DFT results

Task: estimate the hybrid DFT (HSE06) result for VCaKO4 [Pna2_1].
Answer: unit cell volume 539.3 Å³ and number of atoms in the cell 28